[r²SCAN] NaTl₂VO₄ [Imm2]: unit-cell volume (Z = 2) = 320.8 Å³
[AM05] KS [P-62m]: unit-cell volume = 369.9 Å³, number of atoms in the cell = 12
[GGA-PBEsol] Y₂Cu₄As₅ [I4/mmm]: unit-cell volume (Z = 2) = 378.7 Å³
[DFT-LDA] Sc₄HfN₄ [R-3m]: unit-cell volume (hexagonal axes, 27 atoms) = 332.9 Å³
[PET-OMAD-S (machine-learned potential)] Mg₂Cd₄Se₃S₂Te [Cm]: unit-cell volume = 654.3 Å³, number of formula units Z = 2
[GGA-PBEsol] LiHfNO [Pmmn]: unit-cell volume (Z = 2) = 83.89 Å³
[r²SCAN] gamma2′-AuCd: unit-cell volume (4 atoms) = 75.24 Å³, volume per atom = 18.81 Å³
[r²SCAN+U] SrLaCoSbO₆ [Pc]: unit-cell volume = 257.0 Å³, number of atoms in the cell = 20
[revPBE+D3] KPb₂Cl₅ [P2₁/c] (remark: it relaxed far from the starting structure): unit-cell volume = 880.3 Å³, number of formula units Z = 4, volume per atom = 27.51 Å³
[GGA-PBEsol] ZrRh₆Al [P4/mmm]: unit-cell volume = 114.0 Å³, number of atoms in the cell = 8
[r²SCAN] PtSi [F-43m]: unit-cell volume = 156.4 Å³, number of atoms in the cell = 8
[r²SCAN+rVV10] Te₃S₉ [R3]: unit-cell volume (hexagonal axes, Z = 3) = 1016 Å³
[r²SCAN] CaHfTiPt₂ [I-4m2]: unit-cell volume (10 atoms) = 214.2 Å³
[r²SCAN] InAl3P3Sb [R3m]: unit-cell volume (hexagonal axes) = 572.9 Å³, number of formula units Z = 3
[vdW-DF-cx] LuBiSi2O7 [C2]: unit-cell volume (22 atoms) = 291.3 Å³, volume per atom = 13.24 Å³
[HSE06+D3] chalcopyrite CdSiAs2 [I-42d]: unit-cell volume = 367.8 Å³, number of formula units Z = 4
[EAM (force field)] Au₅Ag₂Al [Pbam]: unit-cell volume = 269.4 Å³, number of atoms in the cell = 16
[MACE-MPA-0 (machine-learned potential)] Co₅RhNi₅ [P1]: unit-cell volume (11 atoms) = 124.8 Å³
[r²SCAN] CaNi₃Rh₂ [P6/mmm]: unit-cell volume (6 atoms) = 89.28 Å³
[r²SCAN] Rb₄NpO₅ [I4]: unit-cell volume (20 atoms) = 413.8 Å³, volume per atom = 20.69 Å³
[PBEsol+D3(BJ)] KMg₂Cd₂P₃ [R-3m]: unit-cell volume (hexagonal axes, 24 atoms) = 530.6 Å³, volume per atom = 22.11 Å³
[r²SCAN] Pt₅SnP [P4/mmm]: unit-cell volume = 111.2 Å³, number of formula units Z = 1
[optB88-vdW] YOs₂Si₂ [I4/mmm]: unit-cell volume = 168.4 Å³, number of formula units Z = 2, volume per atom = 16.84 Å³
[r²SCAN] SrMg₃Sn₂ [C2/m]: unit-cell volume = 660.0 Å³, number of atoms in the cell = 24